With r²SCAN+D3(BJ), we obtain for Mg2Zn2S3Te in Amm2 an average electron effective mass of 0.23 m0.
With PBEsol, we obtain for orthorhombic lanthanum indium mercury sulfide (LaInHgS3) in Cmcm, orthorhombic (-0.5% strain applied along the [100] axis) an average electron effective mass of 0.44 m0.
Calculations on BaSrCa2Sb2O in I4mm with PBEsol yield an average electron effective mass of 0.14 m0.
With HSE06+D3, we obtain for C$_3$BrN in P2$_1$/m, no. 11 (at 4 GPa) an average electron effective mass of 0.77 m0.
With LDA, we obtain for Al$_2$YLaO$_6$ in P4/mmm, no. 123 (2 + 2 superlattice) an average electron effective mass of 0.49 m0.
Calculations on VTl$_4$Br$_7$ in C2/m, no. 12 with r²SCAN+U+rVV10 yield an average electron effective mass of 26.00 m0.
With HSE06, we obtain for PbZrMg$_2$O$_6$ in R3, no. 146 (+1% biaxial strain in the (0001) plane) an average electron effective mass of 0.56 m0.
Calculations on FrGaS$_2$O$_8$ in P-3, no. 147 with r²SCAN yield an average electron effective mass of 0.55 m0.